DFT results

We ran r2SCAN+rVV10 on La₆C₂N (C2/m, monoclinic) and found that its modulus of hydrostatic compression is 35.5 GPa.
We ran r²SCAN on M'-LuTaO₄ (P2/c, monoclinic) and found that its modulus of hydrostatic compression is 114 GPa.
When KYBeF₆ (P2₁/m, monoclinic) is calculated with r²SCAN, the modulus of hydrostatic compression is 48.6 GPa.
When Lu5Si3O (I4/mcm) is calculated with r²SCAN, the modulus of hydrostatic compression is 77.2 GPa.